According to r2SCAN, AuGa2 (space group Fm-3m) has a total magnetic moment of 0.00 μB per formula unit.
At the r2SCAN level, La3AlO (space group Pm-3m) shows a total magnetic moment of 0.00 μB per formula unit.
According to r2SCAN, MgCrZr2N4 (space group I-4m2) has a total magnetic moment of 2.79 μB per formula unit.
According to r2SCAN+rVV10, CsK₂LiBaMg₃F₁₂ (space group #63) has a total magnetic moment of 0.00 μB per formula unit.
According to r2SCAN, Ce₂AlGe₆ (space group #12) has a total magnetic moment of 0.00 μB per formula unit.
At the WC level, Mo2Co (space group Fm-3m) (remark: not the ground state; doubtful) shows a total magnetic moment of 0.00 μB per formula unit.
According to r2SCAN+rVV10, Au₂Sc₂SnS₄ (space group #164) has a total magnetic moment of 0.00 μB per formula unit.
According to r2SCAN, Ca₄CoN₄ (space group #87) has a total magnetic moment of 0.00 μB per formula unit.